r2SCAN gives Na2LiVO4 [Pmn21] a 3d orbital population per V atom (occupied states) of 3.0, a band center ε_3d − E_VBM of occupied V states of -2.60 eV, a 2p orbital population per O atom (occupied states) of 5.0 and a band center ε_2p − E_VBM of occupied O states of -1.48 eV.
r2SCAN+rVV10 predicts that Cl6TaTe2 [No. 2] has a 5d orbital population per Ta atom (occupied states) of 3.2, a 5s orbital population per Te atom (occupied states) of 1.9, a band center ε_5s − E_VBM of occupied Te states of -10.63 eV, a 5p orbital population per Te atom (occupied states) of 3.7, a band center ε_5p − E_VBM of occupied Te states of -2.38 eV and a 3p orbital population per Cl atom (occupied states) of 5.4.
r2SCAN predicts that VW [Cmmm] has a 3d orbital population per V atom (occupied states) of 3.9, an EF-referenced center of mass of the occupied V 3d partial DOS of -1.46 eV, a 5d orbital population per W atom (occupied states) of 5.0 and an EF-referenced center of mass of the occupied W 5d partial DOS of -2.43 eV.
r2SCAN predicts that AlGeW [No. 22] has a 4p orbital population per Ge atom (occupied states) of 2.7 and an EF-referenced center of mass of the occupied Ge 4p partial DOS of -4.48 eV.
r2SCAN gives calcium metagermanate [No. 15] a 4s orbital population per Ge atom (occupied states) of 0.6, a band center ε_4s − E_VBM of occupied Ge states of -7.09 eV, a 4p orbital population per Ge atom (occupied states) of 1.0, a band center ε_4p − E_VBM of occupied Ge states of -3.62 eV, a 2p orbital population per O atom (occupied states) of 5.1 and a band center ε_2p − E_VBM of occupied O states of -1.85 eV.
r2SCAN predicts that CaLaRh2In4 [Amm2] has a 5d orbital population per La atom (occupied states) of 2.2, an EF-referenced center of mass of the occupied La 5d partial DOS of -2.63 eV, a 4f orbital population per La atom (occupied states) of 0.2, an EF-referenced center of mass of the occupied La 4f partial DOS of -1.72 eV, a 4d orbital population per Rh atom (occupied states) of 8.5 and an EF-referenced center of mass of the occupied Rh 4d partial DOS of -2.22 eV.
r2SCAN predicts that MnRhSiTi [No. 216] has a 3p orbital population per Si atom (occupied states) of 3.0 and a band center ε_3p − E_VBM of occupied Si states of -4.50 eV.
r2SCAN predicts that YScPt2 [P21/m] has a 4d orbital population per Y atom (occupied states) of 2.1, an EF-referenced center of mass of the occupied Y 4d partial DOS of -2.72 eV, a 3d orbital population per Sc atom (occupied states) of 1.8, an EF-referenced center of mass of the occupied Sc 3d partial DOS of -2.85 eV, a 5d orbital population per Pt atom (occupied states) of 9.0 and an EF-referenced center of mass of the occupied Pt 5d partial DOS of -3.56 eV.
r2SCAN predicts that Rh12Ir3Cu [P4/mmm] has a 4d orbital population per Rh atom (occupied states) of 8.2, an EF-referenced center of mass of the occupied Rh 4d partial DOS of -3.15 eV, a 5d orbital population per Ir atom (occupied states) of 7.8, an EF-referenced center of mass of the occupied Ir 5d partial DOS of -3.63 eV, a 3d orbital population per Cu atom (occupied states) of 9.7 and an EF-referenced center of mass of the occupied Cu 3d partial DOS of -2.70 eV.
r2SCAN predicts that AmO6Th2 [No. 164] has a 6d orbital population per Th atom (occupied states) of 1.3, a band center ε_6d − E_VBM of occupied Th states of -3.80 eV, a 5f orbital population per Th atom (occupied states) of 0.6, a band center ε_5f − E_VBM of occupied Th states of -2.49 eV, a 6d orbital population per Am atom (occupied states) of 1.3 and a band center ε_6d − E_VBM of occupied Am states of -3.61 eV.
r2SCAN gives ScHf2NbC4 [P2/m] a 3d orbital population per Sc atom (occupied states) of 1.8, a 5d orbital population per Hf atom (occupied states) of 2.8, a 4d orbital population per Nb atom (occupied states) of 3.7, a 2p orbital population per C atom (occupied states) of 3.3 and an EF-referenced center of mass of the occupied C 2p partial DOS of -2.79 eV.
r2SCAN+rVV10 predicts that C10H12ClNO3 [No. 4] has a 2p orbital population per N atom (occupied states) of 3.6, a band center ε_2p − E_VBM of occupied N states of -3.99 eV, a 3p orbital population per Cl atom (occupied states) of 5.1 and a band center ε_3p − E_VBM of occupied Cl states of -2.94 eV.
r2SCAN+rVV10 gives Ac2Cs2HfSe6 [No. 12] a 5p orbital population per Cs atom (occupied states) of 6.0, a band center ε_5p − E_VBM of occupied Cs states of -7.93 eV, a 6d orbital population per Ac atom (occupied states) of 1.8, a 5f orbital population per Ac atom (occupied states) of 0.5, a band center ε_5f − E_VBM of occupied Ac states of -2.22 eV and a 5d orbital population per Hf atom (occupied states) of 2.5.
r2SCAN+U gives Br5LiPuRb2 [No. 36] a 4p orbital population per Br atom (occupied states) of 5.6 and a band center ε_4p − E_VBM of occupied Br states of -4.86 eV.
r2SCAN predicts that TcO(SO4) [C2/c] has a 4d orbital population per Tc atom (occupied states) of 4.7, a band center ε_4d − E_VBM of occupied Tc states of -3.87 eV, a 3p orbital population per S atom (occupied states) of 1.2, a band center ε_3p − E_VBM of occupied S states of -9.08 eV, a 2p orbital population per O atom (occupied states) of 4.7 and a band center ε_2p − E_VBM of occupied O states of -5.39 eV.
r2SCAN+rVV10 predicts that Bi3Ca2Zn2 [No. 12] has a 3d orbital population per Zn atom (occupied states) of 10, an EF-referenced center of mass of the occupied Zn 3d partial DOS of -7.82 eV, a 6s orbital population per Bi atom (occupied states) of 1.8, an EF-referenced center of mass of the occupied Bi 6s partial DOS of -11.34 eV, a 6p orbital population per Bi atom (occupied states) of 4.5 and an EF-referenced center of mass of the occupied Bi 6p partial DOS of -2.68 eV.
r2SCAN gives Ga12Mg6Sn [No. 148] a 5p orbital population per Sn atom (occupied states) of 2.7 and an EF-referenced center of mass of the occupied Sn 5p partial DOS of -3.51 eV.
r2SCAN predicts that Am2ClO2 [No. 164] has a 3p orbital population per Cl atom (occupied states) of 5.3 and an EF-referenced center of mass of the occupied Cl 3p partial DOS of -5.77 eV.
r2SCAN predicts that Ga4PtRu2 [No. 139] has a 4d orbital population per Ru atom (occupied states) of 7.6, an EF-referenced center of mass of the occupied Ru 4d partial DOS of -2.63 eV, a 5d orbital population per Pt atom (occupied states) of 8.9, an EF-referenced center of mass of the occupied Pt 5d partial DOS of -4.64 eV, a 4s orbital population per Ga atom (occupied states) of 1.0 and an EF-referenced center of mass of the occupied Ga 4s partial DOS of -7.85 eV.
r2SCAN predicts that In3Mg9Sr [No. 12] has a 5s orbital population per In atom (occupied states) of 1.6, an EF-referenced center of mass of the occupied In 5s partial DOS of -5.75 eV, a 5p orbital population per In atom (occupied states) of 3.5 and an EF-referenced center of mass of the occupied In 5p partial DOS of -2.69 eV.
r2SCAN+rVV10 gives C9H13NO4 [No. 9] a 2p orbital population per C atom (occupied states) of 2.7, a band center ε_2p − E_VBM of occupied C states of -5.02 eV, a 1s orbital population per H atom (occupied states) of 0.6, a band center ε_1s − E_VBM of occupied H states of -6.30 eV, a 2p orbital population per O atom (occupied states) of 4.7 and a band center ε_2p − E_VBM of occupied O states of -3.79 eV.
r2SCAN gives NiSbF [Pmn21] a 2p orbital population per F atom (occupied states) of 5.7 and an EF-referenced center of mass of the occupied F 2p partial DOS of -5.81 eV.
r2SCAN+rVV10 predicts that SrMg5Sb4 [P-3m1] has a 5s orbital population per Sb atom (occupied states) of 1.8, a band center ε_5s − E_VBM of occupied Sb states of -9.10 eV, a 5p orbital population per Sb atom (occupied states) of 5.0 and a band center ε_5p − E_VBM of occupied Sb states of -2.15 eV.
r2SCAN gives PdSbTe [P213] a 5s orbital population per Te atom (occupied states) of 1.8, an EF-referenced center of mass of the occupied Te 5s partial DOS of -11.86 eV, a 5p orbital population per Te atom (occupied states) of 4.2 and an EF-referenced center of mass of the occupied Te 5p partial DOS of -3.58 eV.